Task: estimate the HSE06 result for interstitial Pt in amorphous Al2O3 (remark: this method missed its lab check; a learned potential made the glass; often inside a band).
Answer: 1σ site-to-site variation in the vertical trap level above EV, charge state change +2 to +3 0.20 eV

Task: estimate the HSE06 result for Yb on Sc's site in amorphous Sc2O3 (remark: this method missed its lab check; a learned potential made the glass).
Answer: 1σ site-to-site variation in the vertical trap level above EV, charge state change -1 to 0 0.19 eV

Task: estimate the HSE06 result for a bromine-for-oxygen substitution (Br(O)) in TaO glass (atomic ratio Ta:O = 28.6:71.4) (remark: this method missed its lab check; a learned potential made the glass).
Answer: 1σ site-to-site variation in the vertical trap level above EV, charge state change 0 to +1 0.40 eV

Task: estimate the HSE06 result for carbon in an interstitial position (C(i)) in LaO glass (atomic ratio La:O = 40:60) (remark: this method missed its lab check; a learned potential made the glass; often inside a band).
Answer: 1σ site-to-site variation in the vertical trap level above EV, charge state change +2 to +3 0.23 eV